Compound  Symmetry  Theory  Result
ScPdZn4  F-43m  r2SCAN meta-GGA  ΔE_hull 28 meV atom⁻¹; atomisation energy per atom 2.75 eV per atom; density of states at the Fermi level 0.74 per eV per atom; bare electronic specific heat coefficient γ 10.44 mJ/(mol K²); calculated density 7.63 g/cm³
LiCeZrS4  Imma  r2SCAN meta-GGA  ΔE_hull 70 meV atom⁻¹; atomisation energy per atom 5.24 eV per atom; density of states at the Fermi level 0.31 per eV per atom; bare electronic specific heat coefficient γ 5.04 mJ/(mol K²); calculated density 3.49 g/cm³
ScHf2Pt3  Pmmn  r2SCAN meta-GGA  ΔE_hull 110 meV atom⁻¹; atomisation energy per atom 6.78 eV per atom; density of states at the Fermi level 0.52 per eV per atom; bare electronic specific heat coefficient γ 7.32 mJ/(mol K²); calculated density 14.72 g/cm³; E_form (SOC) -1.129 eV per atom
Pd4InSb3  Imm2  r2SCAN meta-GGA  ΔE_hull 0.0 meV atom⁻¹; atomisation energy per atom 3.78 eV per atom; density of states at the Fermi level 0.38 per eV per atom; bare electronic specific heat coefficient γ 7.12 mJ/(mol K²); calculated density 9.23 g/cm³; E_form (SOC) -0.469 eV per atom
MnFe6Co2  C2/m  r2SCAN meta-GGA  ΔE_hull 82 meV atom⁻¹; atomisation energy per atom 4.57 eV per atom; density of states at the Fermi level 0.63 per eV per atom; bare electronic specific heat coefficient γ 13.41 mJ/(mol K²); calculated density 7.97 g/cm³
Ni2AuSe3  P-3m1  r2SCAN meta-GGA  ΔE_hull 59 meV atom⁻¹; atomisation energy per atom 3.63 eV per atom; density of states at the Fermi level 0.24 per eV per atom; bare electronic specific heat coefficient γ 3.42 mJ/(mol K²); calculated density 8.51 g/cm³; E_form (SOC) -0.232 eV per atom
Fr2NaMnAs2  Ibam  r²SCAN+rVV10  ΔE_hull 9 meV atom⁻¹; density of states at the Fermi level 0.20 per eV per atom; bare electronic specific heat coefficient γ 2.88 mJ/(mol K²); calculated density 5.84 g/cm³; E_form (SOC) -0.575 eV per atom
PtCu2Zn3  P-3m1  r2SCAN meta-GGA  ΔE_hull 21 meV atom⁻¹; atomisation energy per atom 3.27 eV per atom; density of states at the Fermi level 0.27 per eV per atom; bare electronic specific heat coefficient γ 3.84 mJ/(mol K²); calculated density 10.92 g/cm³; E_form (SOC) -0.273 eV per atom